Computed values

compound	space group	system	method	remark	result
potassium copper fluoride K₂CuF₄	Cmce, #64	-	DFT-HSE06	-	max. abs. magnetic moment per Cu atom (within atomic spheres) 0.82 μ_B
gallium aluminum sulfide GaAlS₃	Pnma, #62	(010)-oriented surface, 7.1 Å thick	rev-vdW-DF2	-	CBM depth below vacuum 4.17 eV
Sb₁₆S₃	R3̄m, #166	-	r2SCAN+rVV10	-	ε2^inter(3 eV) 19; ε2^inter(5 eV) 5.5
AuSbTe	C2/c, #15	(001)-oriented surface, Te-terminated, with Au beneath, from the bulk band edges	DFT-HSE06	-	surface ionization energy 5.55 eV
NiSb contact to c-BN (001)	-	-	DFT-r2SCAN	-	interfacial energy 4.84 J/m²
Sn2Te2Se	R-3m	-	r2SCAN+rVV10	-	exfoliation energy normalised by in-plane area 21.4 meV/Å²; energy of exfoliation 64 meV per atom; exfoliation energy from a more stable stacking 23.2 meV/Å²; density of states D(EF) of the free-standing layer 0.44 per eV per atom; single-layer work function Φ 4.89 eV
Ga6P3As2Sb	Pm	neutral As vacancy (site 2 of 2), 24-atom cell, from the pure elements	DFT-HSE06	doubtful: it includes the strain energy of another functional's geometry	energy of formation 3.42 eV
lanthanum silver gallium sulfide La₂AgGaS₅	Cmc2₁, #36	positive charge carriers (holes)	HSE06 with spin–orbit coupling	-	Seebeck coefficient at 900 K and a carrier concentration of 1e+18 cm⁻³ 810 μV K⁻¹; Seebeck coefficient at 900 K and a carrier concentration of 1e+19 cm⁻³ 612 μV K⁻¹; Seebeck coefficient at 900 K and a carrier concentration of 1e+20 cm⁻³ 414 μV K⁻¹; Seebeck coefficient at 900 K and a carrier concentration of 1e+21 cm⁻³ 219 μV K⁻¹
CsCl-type YRh	-	-	DFT-r2SCAN	-	C_abs/V of a small sphere in water (400–700 nm) 24 μm²/μm³; C_abs/V of a small sphere in water (700–1350 nm) 6.0 μm²/μm³
rubidium vanadium bromide Rb₂VBr₆	Immm, #71	-	r2SCAN+U+rVV10	-	electron effective mass along a 0.78 m_e; me*[010] 2.1 m_e; electron effective mass along [001] 6.3 m_e
C₇H₁₁CuI₂N₂	C2/m, #12	-	r2SCAN+rVV10	-	pressure derivative of the band gap -4.1 meV/GPa; theoretical V(dE_g/dV) 0.05 eV; theoretical rate of change of the minimum vertical gap with the natural logarithm of volume 0.05 eV; inverse volume compressibility 12.6 GPa
potassium calcium bismuth bromide KCaBiBr₆	P3̄1c, #163	-	DFT-HSE06	-	theoretical Eg 4.62 eV